Crystal & Symmetry & Case & Theory & Remark & Result \\
\hline
RuIr$_6$Ga & P4/mmm & - & r²SCAN & - & ρλ along the worst axis 16.7 ×10⁻¹⁶ Ω m² \\
ZrZn$_2$Sn & P4$_2$/mmc & - & r²SCAN & - & net magnetic moment μ 0.00 μB per atom \\
PtAgAu & C2/m & - & r²SCAN & - & elastic tensor component C$_{44}$ 49.0 GPa; elastic tensor component C$_{55}$ 36.6 GPa; elastic tensor component C$_{66}$ 64.3 GPa; elastic tensor component C$_{15}$ 26.1 GPa; elastic tensor component C$_{25}$ -12.9 GPa; elastic tensor component C$_{35}$ -7.1 GPa \\
La$_2$PtSe & R$\bar{3}$m & - & r2SCAN+rVV10 & metallic, and in good metals electrons carry most of the heat & r²SCAN Wiedemann-Franz electronic thermal conductivity κ$_{el}$ at 300 K 12 W/(m K); bulk-to-shear modulus ratio 2.76; longitudinal speed of sound 3.62 km/s; S-wave velocity V$_S$ 1.79 km/s; mean acoustic wave velocity 2.01 km/s; θ$_{Debye}$ 196 K; theoretical minimum κ$_L$ 0.43 W/(m K) \\
FrCmSe$_4$ & P4/nbm & - & r2SCAN+rVV10 & - & calculated energy band gap 0.92 eV \\
TlBa$_2$NbO$_6$ & Fm$\bar{3}$m & - & r²SCAN & - & V/N 15.0 Å3/atom \\
Sc4Ir2Au & R-3m & - & r²SCAN & - & plasma frequency ω$_p$ 3.78 eV; root-mean-square Fermi velocity 4.84 ×10⁵ m/s; figure of merit ρ$_{0λ}$ 17.2 ×10⁻¹⁶ Ω m²; lowest free-carrier plasma energy 3.65 eV; maximum Drude plasma frequency 3.85 eV; figure of merit ρλ along the optimal transport axis 16.7 ×10⁻¹⁶ Ω m² \\
SrGe$_2$O$_3$ & Cmcm & - & HSE06, on the structure from r2SCAN+rVV10 & - & electronic contribution to the relative permittivity at the HSE06 level 4.13 \\
MgCdZn$_2$Se$_4$ & I$\bar{4}$2m & - & r2SCAN and r2SCAN+rVV10 & signs depend on the cell's orientation & linear electro-optic coefficient r$_{63}$ -2.38 pm/V; linear electro-optic coefficient r$_{41}$ -2.17 pm/V \\
parawollastonite (CaSiO3) & P21/c & Cl on O's site, site 4e at 0.24 0.63 0.01 & HSE & - & E(1+/1−) - E$_{VBM}$ 5.01 eV; E$_{CBM}$ - E(1+/1−) 1.70 eV \\
Na$_3$PtO$_4$ & P2/c & - & r²SCAN & - & minimum platinum–oxygen bond distance d$_{min}$ 1.95 Å; minimum sodium–oxygen bond distance d$_{min}$ 2.25 Å \\
Ba$_3$MgTaNbO$_9$ & P3m1 & calculated at 600 K & r²SCAN & - & lattice thermal conductivity κ$_L$ 2.8 W/(m K); k$_L$ (no isotope scattering) 2.8 W/(m K); lattice thermal conductivity κ$_L$ for 100 nm grains 2.4 W/(m K); lattice thermal diffusivity 0.98 mm²/s; volumetric heat capacity at constant volume 2.84 MJ/(m³ K); specific-heat-weighted anharmonic phonon linewidth in percent of frequency 4.3 \\
V$_2$RuGe & Ama2 & - & r²SCAN & - & V 3d PDOS per atom integrated over occupied states 4.0; occupied V 3d band center relative to the Fermi level -2.20 eV; Ru 4d PDOS per atom integrated over occupied states 7.4; occupied Ru 4d band center relative to the Fermi level -3.45 eV; Ge 4s PDOS per atom integrated over occupied states 1.3; occupied Ge 4s band center relative to the Fermi level -10.37 eV \\
TaPd$_4$Pt & C2/m & - & r²SCAN & - & tantalum electric field gradient (V$_{zz}$) -3.88 ×10²¹ V/m²; Ta quadrupolar coupling constant C$_Q$ (absolute value) 297 MHz; highest ν$_{NQR}$(Ta) 63.6 MHz \\
MgZn$_2$Se$_3$ & Cc & temperature: 300, mass of: Mg, mass: 65.4 & Boltzmann equation in r2SCAN+rVV10, with Mg's mass set to 65.4 & - & 4-phonon to total scattering rate ratio τ$_{4ph}$⁻¹/τ$_{tot}$⁻¹ for heat-carrying modes with one element's mass rescaled (phonon BTE, r2SCAN, 300 K) 15.1 %; mean free path Λ$_{50}$ at which the normalized cumulative κ$_{lat}$ reaches 0.5 (r²SCAN BTE, one element's mass modified, T = 300 K) 139.6 nm; BTE-calculated LTC along the a axis at 300 K using r2SCAN with one element assigned a different mass 12.41 W/(m K); r2SCAN lattice thermal conductivity κ$_{lat}$ in the b direction at 300 K from the Boltzmann transport equation with one element's mass altered 11.51 W/(m K); c-axis lattice thermal conductivity at 300 K from the Boltzmann transport equation in r2SCAN with the atomic mass of one element altered 12.37 W/(m K) \\
KAuHgS$_2$ & P$\bar{1}$ & - & HSE & - & calculated largest energy gap near the Fermi level 2.520 eV; calculated gap between the highest occupied and lowest unoccupied levels 2.520 eV \\